First-principles data

| Crystal | Symmetry | Functional | Result |
|---|---|---|---|
| GeNiRuSiSr | C222<sub>1</sub>, #20 | r²SCAN | mass density 6.413 g/cm^3; average nearest-neighbor distance 2.514 Å; lattice parameter a 5.727 Å; lattice constant b 10.99 Å; lattice parameter c 5.727 Å; mean nearest-neighbour (NN) distance of germanium for a coordination number of 4 2.416 Å |
| SiO2S | R-3m | r²SCAN | mass density 2.52 g/cm^3; energy relative to competing phases 48 meV atom⁻¹; cohesive energy of the solid 5.54 eV atom⁻¹ |